Simulation summary

V6Mo2Mn in C2/m, #12 was studied in r2SCAN, where its avg. Bader charge (V) equals 0.38 e, its avg. Bader charge (Mo) equals -0.85 e and its avg. Bader charge (Mn) equals -0.56 e.

Within r2SCAN+rVV10, Ca3Al2Sb4 in Pnnm, #58 is found to have an avg. Bader charge (Ca) of 1.42 e, an avg. Bader charge (Al) of 1.69 e and an avg. Bader charge (Sb) of -1.91 e.

Ti2Pt9Ge in P4/mmm, #123 was studied in r2SCAN, where its avg. Bader charge (Ti) equals 1.71 e, its avg. Bader charge (Pt) equals -0.46 e and its avg. Bader charge (Ge) equals 0.73 e.

Within r2SCAN, Ta6NbRu2 in C2/m is found to have an avg. Bader charge (Ta) of 0.33 e, an avg. Bader charge (Nb) of 0.66 e and an avg. Bader charge (Ru) of -1.32 e.

Ba2ScPt7As3 in I-4m2, #119 was studied in r2SCAN, where its avg. Bader charge (Ba) equals 1.31 e, its avg. Bader charge (Sc) equals 1.76 e, its avg. Bader charge (Pt) equals -0.59 e and its avg. Bader charge (As) equals -0.08 e.

C20H13BrO5 in P-1, #2 was studied in r2SCAN+rVV10, where its avg. Bader charge (C) equals 0.24 e, its avg. Bader charge (H) equals 0.07 e, its avg. Bader charge (O) equals -1.14 e and its avg. Bader charge (Br) equals -0.04 e.

Tl2MnCrF6 in I4/mmm, #139 was studied in r2SCAN+U, where its avg. Bader charge (Tl) equals 0.87 e, its avg. Bader charge (Mn) equals 1.66 e, its avg. Bader charge (Cr) equals 1.59 e and its avg. Bader charge (F) equals -0.83 e.

KLuGeSe3 in P2_1/m, #11 was studied in r2SCAN+rVV10, where its avg. Bader charge (K) equals 0.82 e, its avg. Bader charge (Lu) equals 1.91 e, its avg. Bader charge (Ge) equals 0.56 e and its avg. Bader charge (Se) equals -1.10 e.

Within r2SCAN, Hf6FeBi2 in P-62m, #189 is found to have an avg. Bader charge (Hf) of 0.90 e, an avg. Bader charge (Fe) of -2.08 e and an avg. Bader charge (Bi) of -1.65 e.

Zr2CoCuSn2 in P3m1, #156 was studied in r2SCAN, where its avg. Bader charge (Zr) equals 1.44 e, its avg. Bader charge (Co) equals -0.87 e, its avg. Bader charge (Cu) equals -0.68 e and its avg. Bader charge (Sn) equals -0.67 e.

KCuHgF6 in P312, #149 was studied in r2SCAN, where its avg. Bader charge (K) equals 0.92 e, its avg. Bader charge (Cu) equals 1.75 e, its avg. Bader charge (Hg) equals 1.34 e and its avg. Bader charge (F) equals -0.67 e.

Within r2SCAN, NaCuHfSe3 in Pnma, #62 is found to have an avg. Bader charge (Na) of 0.88 e, an avg. Bader charge (Cu) of 0.30 e, an avg. Bader charge (Hf) of 2.08 e and an avg. Bader charge (Se) of -1.08 e.